Calculated properties

crystal & symmetry & functional & result \\
\hline
Y3Au3Bi4 & R3m & r2SCAN+rVV10 & unit cell volume (hexagonal axes, 30 atoms) 815.4 Å³ \\
hexagonal Ca$_{3}$Al$_{4}$Cd$_{2}$ & P$\bar{6}$2m & r²SCAN & unit cell volume (Z = 1) 210.5 Å³; volume per atom 23.39 Å³ \\
rhombohedral Zr$_{2}$Cr$_{3}$Ir & R$\bar{3}$m & PBEsol & unit cell volume (hexagonal axes, 18 atoms) 270.4 Å³ \\
Ge7Si & P3m1 & PBE & unit cell volume 187.4 Å³; number of formula units Z 1 \\
tetragonal Ba$_{2}$Ca$_{2}$Bi$_{2}$S & I4/mmm & HSE06 & unit cell volume (Z = 2) 510.6 Å³ \\
diamond-cubic germanium & - & GFN1-xTB (tight binding) & unit cell volume (8 atoms) 195.0 Å³; volume per atom 24.38 Å³ \\
tetragonal Cd$_{4}$STe$_{3}$ & P$\bar{4}$m2 & PET-MAD-S 1.6 (machine-learned potential) & unit cell volume 260.2 Å³; number of formula units Z 1 \\
Ga6Se5S & P3m1 & PET-OMAD-S+D3(BJ) (machine-learned potential) & unit cell volume 268.7 Å³; number of formula units Z 1 \\